Simulation summary

Compound; Functional; Remark; Result; experiment
Zr3Au in contact with AlGaN2 (0001); r2SCAN with HSE06 band edges; this method failed its lab check; "barrier height ΦBn 0.49 eV; barrier height ΦBp 3.69 eV"; -
Ni (001) coating on Sr-terminated SrHfO3 (101) (orthorhombic perovskite structure); r2SCAN+rVV10 with HSE06 band edges; -; barrier height ΦBn 2.58 eV; -
monolayer α-In2Se3 (octahedral In down) on a HfN (100) electrode; r2SCAN+rVV10 with HSE06 band edges; "the sheet didn't stay whole; this method failed a lab check: a barrier's change between two contacts, against spectra"; "barrier height ΦBn -0.562 eV; barrier height ΦBp 2.10 eV"; -
Fm-3m Al(100) on I-42d ZnGeP2(110), fit 2; r2SCAN+rVV10 with HSE06 band edges; this method failed a lab check: a barrier's change between two metals on one substrate; "barrier height ΦBn 0.945 eV; barrier height ΦBp 0.923 eV"; -
Mg in contact with GaP (100); r2SCAN with HSE06 band edges; "this method failed a lab check: a barrier's change between two contacts on one III–V crystal; this method failed a lab check: a barrier's change between two nitrides or other such compounds on Si or Ge"; "barrier height ΦBn 0.841 eV; barrier height ΦBp 1.39 eV"; Mg on GaP: Schottky barrier for electrons = 1.04 eV (298 K, chemically prepared surface, photoresponse)
monolayer α-In2Se3 (tetrahedral In down) on Al(100); r2SCAN+rVV10 with HSE06 band edges; this method failed a lab check: a barrier's change between two contacts, against spectra; "barrier height ΦBn 0.336 eV; barrier height ΦBp 1.201 eV"; -
Ni3Si (100) on a Ca3Ti2O7 (100) substrate; r2SCAN+rVV10 with HSE06 band edges; this method failed a lab check: a barrier's change between two metals on one substrate; "barrier height ΦBn 0.841 eV; barrier height ΦBp 3.19 eV"; -
Co(0001) on MgWO4(010) (wolframite structure); r2SCAN+rVV10 with HSE06 band edges; -; barrier height ΦBn 0.752 eV; -